Simulation summary

[GGA-PBEsol] HgZn4S2Te3 (#8), -0.75% biaxial strain in the (001) plane: hole conductivity effective mass (directional harmonic mean) = 0.155 m₀, strain energy E_s = 0.848 meV atom⁻¹, average in-plane normal stress (+ tensile, − compressive) = -0.629 GPa
[PBEsol+SOC] AgTaCl6 (#148) (remark: doubtful): hole conductivity effective mass (directional harmonic mean) = 2.620 m₀
[r²SCAN] Cd3BeS2Te2 (#6): hole conductivity effective mass (directional harmonic mean) = 0.304 m₀
[GGA-PBEsol] CsKLi2Te2 (#164): hole conductivity effective mass (directional harmonic mean) = 0.647 m₀, Voigt–Reuss–Hill shear modulus = 11.44 GPa, Young's modulus (Voigt–Reuss–Hill average) = 28.47 GPa, c11 = 35.62 GPa, c12 = 6.29 GPa